C3H18N3Na3O9S3 (space group R-3); r²SCAN+rVV10; Vzz(Na): 0.55 ×10²¹ V/m²; Na quadrupolar asymmetry parameter ηQ: 0.76; absolute value of the nuclear quadrupole coupling constant of sodium: 1.37 MHz; highest ν_NQR(Na): 0.750 MHz; Vzz(C): 3.13 ×10²¹ V/m²; C quadrupolar asymmetry parameter ηQ: 0.21
amorphous Si2N2O, Si on O's site, mean over sites; DFT (r2SCAN) (remark: the same calculation in HSE06 failed its lab check in oxides; a learned potential made the glass); (+1/+2) thermodynamic transition level above the valence band edge: 0.99 eV; (0/+1) thermodynamic transition level above the valence band edge: 1.28 eV; (-1/0) thermodynamic transition level above the valence band edge: 2.68 eV; (-2/-1) thermodynamic transition level above the valence band edge: 2.91 eV; (0/+2) thermodynamic transition level above the valence band edge: 1.13 eV; (-2/0) thermodynamic transition level above the valence band edge: 2.79 eV
zinc molybdenum oxide (Zn2MoO5) (space group Pnma); DFT (r2SCAN); cell volume per atom: 13.5 Å³/atom
yttrium zirconium nickel silicide (YZrNi2Si2) (space group P21/m); DFT (r2SCAN); cell volume per atom: 16.1 Å³/atom
vanadium dioxide (VO2) (space group Cmcm), +2.25% biaxial strain in the (001) plane; DFT (PBEsol); computed Eg: 0.00 eV; vs measured: unstrained VO2 (monoclinic, P21/c): band gap = 0.7 eV (low-temperature semiconducting phase)
cesium zinc ruthenium fluoride (CsZnRuF6) (space group Imma); DFT (r2SCAN); spacing between the uppermost valence band and the next one of like spin: 0.16 eV
Ac3NCl6 (space group P-1); r²SCAN+rVV10; Cl 3p orbital occupancy per atom: 5.3; chlorine 3p band centre (filled states only, valence band top at zero): -2.77 eV
niobium metal (Nb) (space group Im-3m); OFR2; electronic density of states near the Fermi level (within about 0.2 eV): 1.538 states/eV per atom; mean carrier speed at the Fermi energy: 5.548 10⁵ m/s
cubic ZnTe(100) on a chalcopyrite MgGeAs2(001) substrate; hybrid DFT (HSE06) (remark: not checked against measurements); VBM of ZnTe relative to MgGeAs2: 0.38 eV; CBM of ZnTe relative to MgGeAs2: 0.90 eV
KHgSb (space group P63/mmc), holes; r²SCAN with spin–orbit coupling (remark: The undoped crystal's own electrons and holes change the coefficient by 10 μV/K or more up to 10¹⁸ per cm³ at 300 K, up to 10²⁰ at 600 K and up to 10²⁰ at 900 K, and the second set's often at heavier doping and lower temperature too. Those values, of which some even have their sign reversed, hang on the gap, and on giving electrons and holes the same relaxation time. r2SCAN usually makes a gap too narrow. HSE06 gives these bands a gap of 0.29 eV); largest ratio of power factor to scattering time at 300 K: 10 ×10¹⁰ W/(m K² s); largest ratio of power factor to scattering time at 600 K: 21 ×10¹⁰ W/(m K² s); largest ratio of power factor to scattering time at 900 K: 37 ×10¹⁰ W/(m K² s)
Cu7GaAl4 intermetallic (space group P-1); DFT (r2SCAN); bare plasma frequency ωpl: 6.13 eV; rms band velocity at the Fermi level: 9.59 ×10⁵ m/s; ρ0λ product: 13.3 ×10⁻¹⁶ Ω m²; minimum unscreened plasma frequency: 5.67 eV; maximum plasma energy ħω_p: 6.44 eV; product of bulk resistivity and mean free path (ρ0λ) along the optimal axis: 12.4 ×10⁻¹⁶ Ω m²
Sc10Ge3Si3 (space group P-62m); DFT (r2SCAN); Si 3p orbital occupancy per atom: 3.4; mean energy of the filled silicon 3p states measured from the Fermi level: -2.41 eV
VAuGa intermetallic (space group P4/nmm); DFT (r2SCAN); cell volume per atom: 15.5 Å³/atom
C11b molybdenum digermanide, +4.5% shear strain between [001] and [100]; WC; lowest optical phonon frequency at Γ (imaginary shown as negative): 180.4 cm^-1
hafnium(IV) sulfate (Hf(SO4)2) (space group Pnma), at 300 K; DFT (r2SCAN); 3rd-order/2nd-order force ratio in percent for thermal displacements with classical statistics: 12
CrB4 (space group Pnnm); DFT (r2SCAN); average linear thermal expansion coefficient at 300 K: 5.1 10⁻⁶/K; mean CLTE, 300 K to 1000 K: 7.6 10⁻⁶/K; fully quasi-harmonic thermal expansion coefficient at 300 K: 5.2 10⁻⁶/K; electronic thermal expansion coefficient αel: 0.1 10⁻⁶/K; Gruneisen constant at 300 K: 1.28; thermal pressure coefficient at 300 K: 4.0 MPa/K
AlGaCdSe3Te (space group P1), on the lattice of CdInAlSe3Te; DFT (r2SCAN); lowest optical phonon frequency at Γ (imaginary shown as negative): 58.39 cm^-1; direction-averaged optical dielectric constant: 6.345; direction-averaged n(0): 2.519
beta-cadmium orthotellurate, electron transport; HSE06 with spin–orbit coupling; thermopower at 600 K for a doping level of 1e+18 cm⁻³: -410 μV/K; thermopower at 600 K for a doping level of 1e+19 cm⁻³: -219 μV/K; thermopower at 600 K for a doping level of 1e+20 cm⁻³: -73 μV/K
BSeF (space group Pm); r²SCAN+rVV10; energy above hull (E_hull): 32 meV/atom; cohesive energy of the solid: 4.71 eV per atom; density: 3.95 g/cc
YbV2O6 (space group C2/m); r²SCAN+U; formation energy: -2.76 eV per atom
Ni6MnBi intermetallic (space group Fm-3m), 1 + 1 superlattice; HISS; electronic density of states near the Fermi level (within about 0.4 eV): 0.285 states/eV per atom; spin polarization near EF: -16.92 %; largest local magnetic moment (spin contribution): 4.071 Bohr magnetons
AuY4SeS2 (space group P2/m); DFT (r2SCAN); computed fundamental gap including spin–orbit effects: 0.00 eV
AlGa3P2As2 (space group Pmm2); DFT (r2SCAN); lowest optical phonon frequency at Γ (imaginary shown as negative): 74.36 cm^-1; direction-averaged optical dielectric constant: 9.611; direction-averaged n(0): 3.100
WNb2 (space group P-1); PET-MAD-S 1.6 (machine-learned potential); cell volume per atom: 17.3 Å³/atom